compound, space group, method, states at the Fermi level [per eV per atom]
ScWC2, "R-3m, #166", DFT-r2SCAN, 0.40